Computed values

AuSe3 [Pnma, No. 62] | r2SCAN+rVV10 | bulk resistivity times mean free path along the axis where the product is largest 144 ×10⁻¹⁶ Ω m²
NbPtRuZn [I-4m2, No. 119] | r2SCAN | bulk resistivity times mean free path along the axis where the product is largest 34.0 ×10⁻¹⁶ Ω m²
AuGa2PdSr [I-4m2, No. 119] | r2SCAN | bulk resistivity times mean free path along the axis where the product is largest 17.1 ×10⁻¹⁶ Ω m²
GeMgZn [P4/nmm, No. 129] | r2SCAN | bulk resistivity times mean free path along the axis where the product is largest 32.8 ×10⁻¹⁶ Ω m²
Au4Mn2Pd3 [C2/m, No. 12] | r2SCAN | bulk resistivity times mean free path along the axis where the product is largest 24.3 ×10⁻¹⁶ Ω m²
PrPdSn [P-62m] | r2SCAN | bulk resistivity times mean free path along the axis where the product is largest 48.3 ×10⁻¹⁶ Ω m²
NbNi8 [I4/mmm, No. 139] | r2SCAN | bulk resistivity times mean free path along the axis where the product is largest 9.60 ×10⁻¹⁶ Ω m² | transport spin polarisation 9 %
HfPd6Sn [P4/mmm, No. 123] | r2SCAN | bulk resistivity times mean free path along the axis where the product is largest 32.8 ×10⁻¹⁶ Ω m²
Au2MgSr8 [C2/m, No. 12] | r2SCAN | bulk resistivity times mean free path along the axis where the product is largest 44.0 ×10⁻¹⁶ Ω m²
CuNi5Si3 [P6_3/mcm, No. 193] | r2SCAN | bulk resistivity times mean free path along the axis where the product is largest 11.5 ×10⁻¹⁶ Ω m²
Bi2IrSc4 [I4/mcm, No. 140] | r2SCAN | bulk resistivity times mean free path along the axis where the product is largest 91.8 ×10⁻¹⁶ Ω m² | transport spin polarisation -96 %
Nb2Co3Pt2 [C2/m] | r2SCAN | bulk resistivity times mean free path along the axis where the product is largest 23.1 ×10⁻¹⁶ Ω m² | transport spin polarisation 13 %
B2GeNb2Ru5 [P4/mbm, No. 127] | r2SCAN | bulk resistivity times mean free path along the axis where the product is largest 71.8 ×10⁻¹⁶ Ω m²
CuHf4Mn3 [Pmmm, No. 47] | r2SCAN | bulk resistivity times mean free path along the axis where the product is largest 17.1 ×10⁻¹⁶ Ω m² | transport spin polarisation 26 %
YScCu2Si2 [P-3m1] | r2SCAN | bulk resistivity times mean free path along the axis where the product is largest 44.5 ×10⁻¹⁶ Ω m²
Al2AuCu3 [C2/m, No. 12] | r2SCAN | bulk resistivity times mean free path along the axis where the product is largest 15.1 ×10⁻¹⁶ Ω m²
LaPdAu [P-62m] | r2SCAN | bulk resistivity times mean free path along the axis where the product is largest 26.8 ×10⁻¹⁶ Ω m²
MgIn3Sn2 [Cmmm] | r2SCAN | bulk resistivity times mean free path along the axis where the product is largest 10.4 ×10⁻¹⁶ Ω m²
Al3Ni2Pt [P-3m1, No. 164] | r2SCAN | bulk resistivity times mean free path along the axis where the product is largest 9.12 ×10⁻¹⁶ Ω m²
Zr4BS3 [Cmmm] | r2SCAN | bulk resistivity times mean free path along the axis where the product is largest 29.3 ×10⁻¹⁶ Ω m²
La2NiPt3Sn4 [P-4m2, No. 115] | r2SCAN | bulk resistivity times mean free path along the axis where the product is largest 32.3 ×10⁻¹⁶ Ω m²
AsMnPdPt4 [P4/mmm, No. 123] | r2SCAN | bulk resistivity times mean free path along the axis where the product is largest 14.4 ×10⁻¹⁶ Ω m² | transport spin polarisation 40 %
CoRu2Ga3 [P4/mmm] | r2SCAN | bulk resistivity times mean free path along the axis where the product is largest 16.6 ×10⁻¹⁶ Ω m²
Co7La3Pd2 [R-3m, No. 166] | r2SCAN | bulk resistivity times mean free path along the axis where the product is largest 163 ×10⁻¹⁶ Ω m² | transport spin polarisation 8 %